InAsO₄ (indium arsenate) in I4₁/a by HSE06 -> cell volume V 261.2 Å³, number of atoms in the cell 24, volume per atom 10.88 Å³
Y₄CoCuPd in P2/m by SevenNet-l3i5 (machine-learned potential) -> unit-cell volume (Z = 2) 327.6 Å³, volume per atom 23.40 Å³
Nb₄WMo in P3̄m1 by r2SCAN+SOC -> cell volume V 102.6 Å³, number of formula units Z 1
Mn₅Rh₆In in Immm by r2SCAN -> cell volume 346.3 Å³, number of atoms in the cell 24, volume per atom 14.43 Å³
ThPd₅Ag₂ in I4/mmm by r2SCAN -> unit-cell volume (Z = 2) 275.5 Å³, volume per atom 17.22 Å³
Ca₃Nb₃Ir₆AlZn₂ in F222 by r2SCAN -> volume of the conventional unit cell (Z = 4) 1148 Å³
In₂S₂BrI in Cm by SCAN+rVV10 -> cell volume V (12 atoms) 363.6 Å³
Hg₂Mo₂As₃PSe₄ in Pm by r2SCAN+rVV10 -> volume of the unit cell (Z = 1) 274.1 Å³, volume per atom 22.84 Å³
ordered MoTe₁.₅Se₀.₅ in P3m1 by r2SCAN+rVV10 -> cell volume 145.9 Å³, number of atoms in the cell 6
Cu₁₆SiB₁₅NSe₃₁ in P1 by r2SCANh -> unit cell volume (Z = 1) 1071 Å³
rock-salt magnesium selenide in Fm3̄m by vdW-DF3-opt1 -> cell volume V 162.4 Å³, number of formula units Z 4
TiS3 in P21/m by AM05 (remark: it relaxed far from the starting structure) -> unit cell volume 208.5 Å³, number of formula units Z 2, volume per atom 26.06 Å³
CsYCdSe₃ in Cmcm by PBE -> unit cell volume (24 atoms) 788.9 Å³, volume per atom 32.87 Å³
Cs₂Pb₂Cl₃Br₃ in P4̄m2 by r2SCAN -> unit cell volume (10 atoms) 392.8 Å³, volume per atom 39.28 Å³
SnGeSTe in Pm by r2SCAN+rVV10 -> cell volume 212.0 Å³, number of formula units Z 2, volume per atom 26.51 Å³
GaCrGeS₅ in Pnma by r2SCAN+rVV10 -> volume of the conventional unit cell (Z = 4) 704.3 Å³, volume per atom 22.01 Å³
UFe2Si2 in I4/mmm by r2SCAN -> volume of the conventional unit cell 156.2 Å³, number of atoms in the cell 10
tetragonal copper manganese arsenide by r2SCAN+rVV10 -> cell volume 88.98 Å³, number of formula units Z 2, volume per atom 14.83 Å³
Ca₆MnO₈ in Fm3̄m by r2SCAN+U -> conventional cell volume (60 atoms) 825.0 Å³
KBiS₂ (potassium bismuth sulfide) in P3̄m1 by PBEsol -> unit cell volume (Z = 1) 107.1 Å³
Zn₅TeSe₄ in I4̄m2 by r2SCAN -> unit cell volume 476.8 Å³, number of formula units Z 2
Pd10Au2In3Bi in Pmmm by PBEsol -> volume of the unit cell (16 atoms) 259.8 Å³
ScSiBr in P-3m1 by PBE -> cell volume (6 atoms) 148.3 Å³
tetragonal cesium superoxide by vdW-DF-cx -> volume of the unit cell 136.7 Å³, number of formula units Z 2, volume per atom 22.78 Å³